Simulation summary

Compound	Space group	Theory	Calculated band gap [eV]
BiMg2O2(AsO4)	Cmcm	hybrid DFT (HSE06)	4.86
FrCu₂Cl₆	C2/m	hybrid DFT (HSE06)	0.63